1. Mn2PdN (R-3m): DFT-r2SCAN total magnetic moment 0.00 μB per formula unit
2. Cu₂MnCr₃S₈ (Pmna, no. 53): DFT-r2SCAN total magnetic moment 11.07 μB per formula unit
3. MgGeTeO₆ (P312, no. 149): DFT-HSE06 total magnetic moment 0.00 μB per formula unit
4. americium(II) iodide (AmI₂) (P2₁/c, no. 14): PBEsol+U total magnetic moment 7.00 μB per formula unit
5. Co₅Pt₃Ni₂ (P4/mmm, no. 123): AM05 (remark: another spin order may be lower) total magnetic moment 11.08 μB per formula unit
6. LaB₂C₄ (Cmmm, no. 65): DFT-PBE total magnetic moment 0.00 μB per formula unit
7. FeNi₅P (P4/mmm, no. 123): mBEEF (remark: other calculations of this phase find no net moment) total magnetic moment 5.02 μB per formula unit
8. Na₄Ni₃FeO₈ (C2/m, no. 12): DFT-r2SCAN total magnetic moment 0.00 μB per formula unit
9. MnCo2InGa2 (I4/mmm): DFT-r2SCAN (remark: doubtful; another spin order may be lower) total magnetic moment 2.04 μB per formula unit
10. YBi₂NiO₆ (R3, no. 146): r2SCAN+U total magnetic moment 0.00 μB per formula unit
11. La₃Co₈Tl₂ (P3̄m1, no. 164): DFT-r2SCAN (remark: the magnetic order is undecided) total magnetic moment 11.02 μB per formula unit
12. Th₃Ga₄ (P4̄m2, no. 115): DFT-PBE total magnetic moment 0.00 μB per formula unit
13. spinel cadmium chromium selenide: BEEF-vdW total magnetic moment 6.00 μB per formula unit
14. Cu15Mg8MnO32 (C2/m): r2SCAN+U (remark: the magnetic order is undecided) total magnetic moment 4.00 μB per formula unit
15. VSnS₂Se₂ (P3̄m1, no. 164): WC (remark: another spin order may be lower) total magnetic moment 1.13 μB per formula unit
16. PbMg8Cd7Se8S8 (Cm): HSEsol total magnetic moment 0.00 μB per formula unit
17. Mn4P2O9 (Pnma): PBEsol+U (remark: another spin order may be lower) total magnetic moment 20.00 μB per formula unit
18. Lu₅Hf₂Bi₅ (P4/mmm, no. 123): DFT-r2SCAN total magnetic moment 0.00 μB per formula unit
19. FeCoTe₄ (P2/m, no. 10): HSE12 (remark: other calculations of this phase find no net moment) total magnetic moment 2.12 μB per formula unit
20. brannerite-type cadmium metavanadate (C2/m, no. 12): DFT-r2SCAN total magnetic moment 0.00 μB per formula unit
21. BaVP₂ (P4/nmm, no. 129): DFT-r2SCAN (remark: another spin order may be lower) total magnetic moment 1.0 μB per formula unit
22. Fe2(OH)3Br (Pm): r2SCAN+rVV10 total magnetic moment 0.00 μB per formula unit
23. PbBi₂Te₂ (P3̄m1, no. 164): r2SCAN+rVV10 total magnetic moment 0.00 μB per formula unit
24. FeIrPtGa (F-43m): optB88-vdW (remark: another spin order may be lower) total magnetic moment 3.40 μB per formula unit
25. Pt₂Bi (Fd3̄m, no. 227): DFT-r2SCAN total magnetic moment 0.00 μB per formula unit
26. LiCeCo₂P₂ (P3̄m1, no. 164): DFT-r2SCAN (remark: the magnetic order is undecided) total magnetic moment 0.00 μB per formula unit
27. KEuSb₃ (Fddd, no. 70): PBE+U total magnetic moment 0.00 μB per formula unit
28. TaFePd14 (P4/mmm): DFT-r2SCAN total magnetic moment 4.76 μB per formula unit
29. Cu₂GaAlTe₄ (Pmn2₁, no. 31): r2SCAN+rVV10 total magnetic moment 0.00 μB per formula unit
30. SrPd9Hg2 (I4/mmm): DFT-r2SCAN total magnetic moment 0.00 μB per formula unit
31. LuYTe₃ (R3̄, no. 148): r2SCAN+rVV10 total magnetic moment 0.00 μB per formula unit
32. Ca₃Pt₂Al (Fd3̄m, no. 227): DFT-r2SCAN total magnetic moment 0.5 μB per formula unit